Within r2SCAN+rVV10, ZnLa2Sb (Amm2) is found to have a formation energy relative to the convex hull of 80 meV atom⁻¹, a cohesive energy (E_coh) of 4.09 eV/atom, an electronic DOS g(EF) of 0.75 per eV per atom, an unrenormalised electronic heat capacity coefficient of 7.04 mJ/(mol K²), a density of 6.55 g cm⁻³ and a ΔEf with SOC of -0.860 eV/atom. Within DFT-r2SCAN, Al4IrNiY2 (Amm2) is found to have a formation energy relative to the convex hull of 21 meV atom⁻¹, a cohesive energy (E_coh) of 5.10 eV/atom, an electronic DOS g(EF) of 0.54 per eV per atom, an unrenormalised electronic heat capacity coefficient of 10.16 mJ/(mol K²), a density of 6.06 g cm⁻³ and a ΔEf with SOC of -0.801 eV/atom.